{"formula": "La4P3Se", "sg": "No. 139", "xc": "DFT (PBEsol)", "minimum optical phonon frequency ω_min at the Γ point (imaginary modes negative) [cm^-1]": 85.80, "phonon-limited basal-plane resistivity at room temperature [uOhm cm]": 23.17, "e-ph resistivity at room temperature (I ∥ c) [uOhm cm]": 26.33, "λe-ph": 0.197, "mean free path le of conduction electrons at room temperature [nm]": 12.41}
{"formula": "ordered K2Na0.25Li0.75Sb", "sg": "No. 44", "xc": "PET-MAD-S 1.6 (machine-learned potential)", "formation enthalpy [eV atom⁻¹]": -0.6}
{"formula": "Ca2Al2S5", "sg": "Ima2", "xc": "hybrid DFT (HSE06)", "remark": "doubtful", "orientationally averaged effective hole mass (harmonic average) [m0]": 0.631}
{"formula": "La2Pt2Ag3", "sg": "No. 12", "xc": "DFT (r2SCAN)", "unscreened plasma energy of the conduction electrons [eV]": 3.72, "smallest principal Drude plasma energy ħω_p [eV]": 2.98, "energy of the lowest-lying plasmon [eV]": 10.67, "absorptance averaged over the solar spectrum in the opaque limit [%]": 45, "VLT (10 nm film) [%]": 35, "width of the energy range where the principal components of Re ε differ in sign [eV]": 0.00}